DFT results

Calculations on NdPaC2 (I4_1/amd) with HSE06 yield a heat of formation of -0.39 eV atom⁻¹.

With r2SCAN, we obtain for CaZr3N4 (P6_3/mmc) a reflectance trough wavelength of 420 nm and a reflectance at the dip of 13 %.

With r2SCAN, we obtain for Sc2Ga3 (Cmcm) a product of resistivity and electron mean free path along the least favourable axis of 33.8 ×10⁻¹⁶ Ω m² and a spin polarization P of the electric current of 18 %.

Calculations on Mn2Fe3 (C2/c) with r2SCAN yield a heat of formation of 0.17 eV atom⁻¹.

Calculations on a RuSi2(1 1 0) slab (Cmce) with r2SCAN+rVV10 yield a CBM depth below vacuum (semi-local functional) of 3.95 eV and a surface ionization potential (semilocal DFT) of 4.73 eV.

With HSE06+SOC, we obtain for holes in CaZnSi (P63/mmc) a Seebeck coefficient S at T = 300 K and doping concentration 1e+18 cm⁻³ of -22 μV K⁻¹ and a Seebeck coefficient S at T = 300 K and doping concentration 1e+19 cm⁻³ of -20 μV K⁻¹.

With AM05, we obtain for Rh substituting for Co in TiIrCo4 (F-43m) (1 in 16) a D(E) averaged from about 0.4 eV below to about 0.4 eV above EF of 1.306 states/eV per atom, a spin polarisation in the vicinity of the Fermi level of -52.85 %, a total spin moment ms of the cell of 23.44 Bohr magnetons and a largest on-site spin moment of 1.534 Bohr magnetons.

Calculations on Fe4Al3 (I4/mmm) with r2SCAN (remark: without LO-TO splitting) yield a highest phonon wavenumber at q = 0 (without LO–TO splitting) of 372 cm⁻¹.

Calculations on SrYCuSe3 (Cmcm) with HSE06+SOC yield an intrinsic Seebeck coefficient at 900 K with DOS scattering of -617 μV K⁻¹.

With HSE06, we obtain for the sulfur-nitrogen pair (S_{O}–N_{O}) in β-Ga2O3 (C2/m) a μ_spin(q = +3) of 0 Bohr magnetons, a μ_spin(q = +1) of 0 Bohr magnetons and a μ_spin(q = -1) of 0 Bohr magnetons.

Calculations on C15H13ClN2O3 (P-1) with r2SCAN+rVV10 yield a hull distance of 195 meV/atom, a cohesive energy per atom of 5.12 eV atom⁻¹ and a D_calc of 1.54 g/cm³.

With HSE06, we obtain for a Rb2HgO2(0 0 1) slab (I4/mmm) (outermost layer Rb, subsurface O, from the bulk band edges) a surface ionization energy of 3.78 eV.

Calculations on the mercury vacancy (V_{Hg}) in Cu2HgGeTe2Se2 (C2) with r2SCAN+rVV10 with HSE06 band edges yield a (-/0) acceptor level above the valence band of 0.06 eV, a (-/0) acceptor level below the conduction band of 0.36 eV, a (2-/-) double acceptor level above the valence band of 0.25 eV and a (2-/-) double acceptor level below the conduction band of 0.17 eV.

Calculations on Fe4NiPd2Pt2 (C2/m) with r2SCAN yield a number of electrons in occupied 3d states per Fe atom of 6.5, a DOS-weighted average of E − EF over occupied Fe 3d states of -3.35 eV, a number of electrons in occupied 3d states per Ni atom of 8.8, a DOS-weighted average of E − EF over occupied Ni 3d states of -2.18 eV, a number of electrons in occupied 4d states per Pd atom of 9.3 and a DOS-weighted average of E − EF over occupied Pd 4d states of -3.45 eV.

Calculations on MgO (R-3m) (at 600 K) with r2SCAN yield a lattice thermal conductivity κL of an individual 100 nm crystallite along the a axis of 10 W m⁻¹ K⁻¹, a lattice thermal conductivity along the b axis within a single 100 nm grain of 10 W m⁻¹ K⁻¹ and a c-axis κph within one 100 nm crystallite of 6.2 W m⁻¹ K⁻¹.

With r2SCAN, we obtain for Hf2ON2 (I4/mmm) (at 600 K) a median mean free path of heat-carrying phonons of 48 nm, a median group velocity of heat-carrying phonons of 3.3 km s⁻¹ and a median relaxation time of heat-carrying phonons of 15 ps.